At the r²SCAN level, orthorhombic Rh$_{3}$Ga [Pmmn] shows a Rh 4d PDOS at E$_{F}$ (states/eV/Rh atom) of 0.97, a Ga 4s PDOS at E$_{F}$ (states/eV/Ga atom) of 0.032 and a Ga 4p PDOS at E$_{F}$ (states/eV/Ga atom) of 0.14.
According to r²SCAN, Hf2As [Pnma] has a Hf 5d PDOS at E$_{F}$ (states/eV/Hf atom) of 0.66, an As 4s PDOS at E$_{F}$ (states/eV/As atom) of 0.009 and an As 4p PDOS at E$_{F}$ (states/eV/As atom) of 0.065.
According to r²SCAN, La2MnPd3As4 [P-4m2] has a La 5d PDOS at E$_{F}$ (states/eV/La atom) of 0.30, a La 4f PDOS at E$_{F}$ (states/eV/La atom) of 0.084, a Mn 3d PDOS at E$_{F}$ (states/eV/Mn atom) of 0.39, a Pd 4d PDOS at E$_{F}$ (states/eV/Pd atom) of 0.31, an As 4s PDOS at E$_{F}$ (states/eV/As atom) of 0.040 and an As 4p PDOS at E$_{F}$ (states/eV/As atom) of 0.31.
According to r²SCAN, orthorhombic ordered LaSn$_{0.5}$Si$_{0.5}$ [Amm2] has a La 5d PDOS at E$_{F}$ (states/eV/La atom) of 0.97, a La 4f PDOS at E$_{F}$ (states/eV/La atom) of 0.082, a Sn 5s PDOS at E$_{F}$ (states/eV/Sn atom) of 0.012, a Sn 5p PDOS at E$_{F}$ (states/eV/Sn atom) of 0.25 and a Si 3p PDOS at E$_{F}$ (states/eV/Si atom) of 0.24.
At the r²SCAN level, rhombohedral Sr$_{2}$Ca$_{2}$Zn$_{3}$ [R-3m] shows a Sr 4d PDOS at E$_{F}$ (states/eV/Sr atom) of 0.75, a Ca 3d PDOS at E$_{F}$ (states/eV/Ca atom) of 0.48 and a Zn 3d PDOS at E$_{F}$ (states/eV/Zn atom) of 0.004.
According to r²SCAN, monoclinic La$_{2}$GaGe$_{6}$ [C2/m] has a La 5d PDOS at E$_{F}$ (states/eV/La atom) of 0.38, a La 4f PDOS at E$_{F}$ (states/eV/La atom) of 0.084, a Ga 4s PDOS at E$_{F}$ (states/eV/Ga atom) of 0.083, a Ga 4p PDOS at E$_{F}$ (states/eV/Ga atom) of 0.090, a Ge 4s PDOS at E$_{F}$ (states/eV/Ge atom) of 0.050 and a Ge 4p PDOS at E$_{F}$ (states/eV/Ge atom) of 0.16.
At the r²SCAN level, tetragonal Sc$_{2}$Pd$_{9}$Au [P4/mmm] shows a Sc 3d PDOS at E$_{F}$ (states/eV/Sc atom) of 0.47, a Pd 4d PDOS at E$_{F}$ (states/eV/Pd atom) of 0.81 and an Au 5d PDOS at E$_{F}$ (states/eV/Au atom) of 0.32.
At the r²SCAN level, orthorhombic V$_{11}$Rh [Immm] shows a V 3d PDOS at E$_{F}$ (states/eV/V atom) of 1.05 and a Rh 4d PDOS at E$_{F}$ (states/eV/Rh atom) of 0.24.
According to r²SCAN, tetragonal Ti$_{3}$Mn$_{2}$Cu [P4/mmm] has a Ti 3d PDOS at E$_{F}$ (states/eV/Ti atom) of 0.92, a Mn 3d PDOS at E$_{F}$ (states/eV/Mn atom) of 0.81 and a Cu 3d PDOS at E$_{F}$ (states/eV/Cu atom) of 0.17.
According to r²SCAN, MgZn [Pnma] has a Zn 3d PDOS at E$_{F}$ (states/eV/Zn atom) of 0.004.
According to r²SCAN, Mg5Pt4Cu [P4/mmm] has a Pt 5d PDOS at E$_{F}$ (states/eV/Pt atom) of 0.12 and a Cu 3d PDOS at E$_{F}$ (states/eV/Cu atom) of 0.055.
According to r²SCAN, monoclinic Ti$_{2}$NbC [C2/m] has a Ti 3d PDOS at E$_{F}$ (states/eV/Ti atom) of 0.97, a Nb 4d PDOS at E$_{F}$ (states/eV/Nb atom) of 0.84 and a C 2p PDOS at E$_{F}$ (states/eV/C atom) of 0.074.